Computed values

When NaLiRa2F6 in Fm-3m, #225 is calculated with r2SCAN+rVV10, the static dielectric constant κ is 13.3.
We ran HSE06 on AgSiP in R3m, #160 and found that its static dielectric constant κ is 11.2.
When MgZnSe2 in R3m, #160 is calculated with PBEsol, the static dielectric constant κ is 8.8.
We ran PBE on Ca2Mg4As3N in Cm, #8 (remark: doubtful) and found that its static dielectric constant κ is 18.1.
When BaGa2SiSe6 in P1, #1 is calculated with r2SCAN, the static dielectric constant κ is 13.3.
When CsAg2Cl2I in P21/m is calculated with PBEsol, the static dielectric constant κ is 7.5.
When YScInN3 in Imm2 is calculated with LDA, the static dielectric constant κ is 50.3.
We ran PBEsol on CdGeN2 in R-3m, #166 (remark: doubtful) and found that its static dielectric constant κ is 48.5.
When CaPdBr6 in R-3, #148 is calculated with PBE (remark: doubtful), the static dielectric constant κ is 11.1.
When LuBO3 in C2/m is calculated with r2SCAN, the static dielectric constant κ is 7.4.
When Zr4Co4Sb3As in P-43m, #215 is calculated with PBE (remark: doubtful), the static dielectric constant κ is 28.2.
When rock salt SrO in Fm-3m, #225 ([001] axis strained uniaxially by -2%) is calculated with PBEsol, the static dielectric constant κ is 19.4. As measured, unstrained SrO (Fm-3m) has a static permittivity of 13.3 (273 K, at 2 MHz).